According to r2SCAN, W2NiAl3 (space group #166) has a unit cell volume (hexagonal axes) of 245.0 Å³ and a number of formula units Z of 3.
According to SCAN, SnSiO4 (space group #47) has a cell volume V (12 atoms) of 120.2 Å³ and a volume per atom of 10.02 Å³.
According to r²SCAN+SOC, LiAg3HfSe4 (space group #215) has a volume of the unit cell of 237.1 Å³ and a number of formula units Z of 1.
At the r2SCAN level, BaFe2N2 (space group #72) shows a volume of the unit cell of 357.0 Å³ and a number of atoms in the cell of 20.
According to r2SCAN, Ba2CuAgO3 (space group Cm) has a conventional cell volume of 307.0 Å³, a number of atoms in the cell of 14 and a volume per atom of 21.93 Å³.
At the PBEsol level, Hf5Zn4Al (space group #123) shows a volume of the unit cell (Z = 1) of 174.9 Å³.
According to MACE-MPA-0 (machine-learned potential), Al2PSb (space group #156) has a unit cell volume (4 atoms) of 99.56 Å³ and a volume per atom of 24.89 Å³.
At the r2SCAN level, RbNa2TaSe4 (space group I-42m) shows a cell volume of 510.1 Å³, a number of atoms in the cell of 16 and a volume per atom of 31.88 Å³.